Computed values

Crystal  Space group  Theory  Volume of the unit cell [Å³]  Number of formula units Z
Li5AgTe3  P-62m  DFT (r2SCAN)  231.2  1